Task: estimate the r2SCAN+rVV10 result for bismuth (0001)/polar orthorhombic hafnia-structured zirconia (110) (remark: this method failed a lab check: a work of adhesion's change between two substrates).
Answer: work of separation 0.53 J/m², work of adhesion (at most twice the metal's surface energy) 0.53 J/m² and contact angle 46 degrees

Q: What does r2SCAN+rVV10 give for an indium nitride (0001)A [P6_3mc]/gallium(II) sulfide (0001) [P6_3/mmc] stack?
A: The work of separation is 0.52 J/m², the shortest distance across is 1.66 Å and the interface dipole is -0.41 eV.

Q: What does r2SCAN+rVV10 give for I4/mmm MoSi2(110) on P-3m1 Pr2O2S(0001), fit 4 (remark: this method failed a lab check: work of separation)?
A: The work of separation is 1.20 J/m².

Task: estimate the r2SCAN+rVV10 result for a nickel (111) [Fm-3m]/CaMg2As2 (0001) [P-3m1] stack (remark: this method failed a lab check: work of separation).
Answer: work of separation 1.57 J/m²

Task: estimate the r2SCAN+rVV10 result for a tetraindium triselenide (010) [Pnnm]/beryllium telluride (100) [F-43m] stack.
Answer: work of separation 0.38 J/m², shortest distance across 2.40 Å and interface dipole -1.08 eV

Task: estimate the r2SCAN+rVV10 result for a germanium nitride (10-10) [P31c]/lanthanum oxide (110) [Ia-3] stack.
Answer: work of separation 1.85 J/m², shortest distance across 1.79 Å and interface dipole 2.31 eV

Q: What does r2SCAN+rVV10 give for an YbHg (111) [Pm-3m]/MgAl2C2 (0001) [P-3m1] stack (remark: this method failed a lab check: work of separation)?
A: The work of separation is 1.29 J/m².

Task: estimate the r2SCAN+rVV10 result for a manganese dioxide (110) [P4_2/mnm]/copper gallium diselenide (101) [I-42d] stack.
Answer: work of separation 1.28 J/m², shortest distance across 1.92 Å and interface dipole 2.14 eV

Task: estimate the r2SCAN+rVV10 result for Ibam SiSe2(110) on P4/nmm NdOCl(001).
Answer: work of separation 0.25 J/m², shortest distance across 3.53 Å and interface dipole -0.85 eV

Q: What does r2SCAN+rVV10 give for an aluminum antimonide (110) [F-43m]/germanium telluride (100) [Fm-3m] stack?
A: The work of separation is 0.66 J/m², the shortest distance across is 2.69 Å and the interface dipole is 0.33 eV.

Task: estimate the r2SCAN+rVV10 result for a cadmium chloride (0001) [R-3m]/boron nitride (0001) [P6_3/mmc] stack.
Answer: work of separation 0.257 J/m², shortest distance across 3.38 Å and interface dipole 0.129 eV

Task: estimate the r2SCAN+rVV10 result for a lithium bromide (110) [Fm-3m]/copper indium sulfide (110) [I-42d] stack.
Answer: work of separation 0.692 J/m², shortest distance across 2.49 Å and interface dipole -0.681 eV